DFT results

At the r2SCAN+rVV10 level, barium stannate (110) [Pm-3m] with a lead titanate (110) [Pm-3m] overlayer, fit 3 shows an ideal work of separation of 2.91 J/m2, a minimum interfacial distance of 2.10 Å and an interface dipole (ID) of -0.507 eV. At the r2SCAN meta-GGA level, In3Zn2Y3 [Cmcm, #63] shows a product of resistivity and electron mean free path along the least favourable axis of 49.7 ×10⁻¹⁶ Ω m² and a transport spin polarization of -1 %. At the r2SCAN meta-GGA level, Cd3SrLi9 [C2/m, #12] shows a magnetisation μ_0M of 0.001 T and a spin polarization of the density of states at the Fermi level of -27 %. At the r2SCAN meta-GGA level, SnZnAu6Sr2 [C2/m, #12] shows a density of states at the Fermi level with spin-orbit coupling of 0.30 per eV per atom.